Simulation summary

Nb8TiCrO7 in P4/mmm, #123 by r²SCAN → calculated density 7.16 g cm⁻³, energy relative to competing phases 99 meV atom⁻¹, atomization energy per atom 6.48 eV/atom, N(EF) 0.33 per eV per atom
RbFeMo2O8 (rubidium iron molybdate) in P-3, #147, (10-10) surface, film thickness 4.9 Å by HSE06 (remark: not the ground state) → total magnetic moment per atom 0.25 μB per atom
FeTaP in Pnma, #62, p-type carriers by HSE06 with spin–orbit coupling → thermoelectric power (TEP) at room temperature with doping of 1e+18 per cubic centimetre -4 μV/K, thermoelectric power (TEP) at room temperature with doping of 1e+19 per cubic centimetre -4 μV/K, thermoelectric power (TEP) at room temperature with doping of 1e+20 per cubic centimetre -4 μV/K, thermoelectric power (TEP) at room temperature with doping of 1e+21 per cubic centimetre -5 μV/K
Ni3Co4Ru (110) in Pmm2, #25, film thickness 10.1 Å by PBEsol → total magnetic moment per atom 0.97 μB per atom
β-gallium(II) sulfide, negative charge carriers (e⁻) by PBEsol on HSE06 bands → multivalley density of states effective mass (300 K) 2.6 mₑ, band-edge effective density of states at room temperature 10 ×10¹⁹ per cm³, modeled Seebeck coefficient at a carrier concentration of 1 × 10¹⁸ cm⁻³ and 300 K -550 μV/K, modeled maximum power factor at room temperature 16 μW/(cm K²), ε_inf 5.90, low-frequency dielectric constant ε(0) 8.2
Mg2AlNbO6 in Fm-3m by r²SCAN (remark: doubtful) → directional harmonic mean hole mass ⟨1/mh*⟩⁻¹ 1.380 mₑ
Hg3H2As2O8 in C2/c by r2SCAN+rVV10 → number of 5d electrons per mercury atom in filled states 9.9, occupied Hg 5d band center relative to the valence band maximum -5.05 eV, number of 1s electrons per hydrogen atom in filled states 0.4, occupied H 1s band center relative to the valence band maximum -7.60 eV, number of 4s electrons per arsenic atom in filled states 0.5, occupied As 4s band center relative to the valence band maximum -9.38 eV
C18H16N2O6 in P-1, #2 by HSE06 → theoretical bandgap 3.27 eV
Ni4Ca5 in C2/m, #12 by r²SCAN → R(450 nm) 52 %, R(550 nm) 50 %, R(633 nm) 52 %, R(650 nm) 52 %
C15H13N3O3 in P-1, #2 by HSE06 → theoretical Eg (direct) 2.47 eV, theoretical energy gap including spin-orbit interaction 2.47 eV
VNiSe4 in Cm, #8 by r2SCAN+rVV10 → elastic constant C11 43.0 GPa, elastic constant C12 29.5 GPa, elastic constant C13 30.6 GPa, elastic constant C22 114 GPa, elastic constant C23 22.3 GPa, elastic constant C33 89.5 GPa
amorphous Ta0.61Ti0.39O2.3 by r2SCAN+rVV10 (remark: a learned potential made the glass; this method failed its lab check; its conductivities tend to be low) → κAF(100 K) 0.384 W m⁻¹ K⁻¹, κAF(150 K) 0.534 W m⁻¹ K⁻¹, κAF(200 K) 0.643 W m⁻¹ K⁻¹, κAF(250 K) 0.724 W m⁻¹ K⁻¹, κAF(400 K) 0.862 W m⁻¹ K⁻¹, κAF(500 K) 0.908 W m⁻¹ K⁻¹
SnCd2S2Se in P3m1, #156, neutral point defect S_Sn, cell size N_atoms = 24 by r2SCAN+rVV10 → theoretical widest DOS gap near the Fermi level EF 0.228 eV, theoretical highest occupied to lowest unoccupied eigenvalue gap 0.228 eV
Cs2AuBr in P4/mmm, neutral Br vacancy, Br-rich by r2SCAN+rVV10 → energy of formation 4.22 eV
SnY4Te4 in C2/m, #12, negative charge carriers (e⁻) by HSE06 with spin–orbit coupling → maximum power factor divided by relaxation time at room temperature 4.9 ×10¹⁰ W/(m K² s), maximum power factor divided by relaxation time at 600 K 17 ×10¹⁰ W/(m K² s), maximum power factor divided by relaxation time at 900 K 32 ×10¹⁰ W/(m K² s)
Ti3SiB4 in P-6m2, #187 by PBEsol → enthalpy of formation -1.00 eV/atom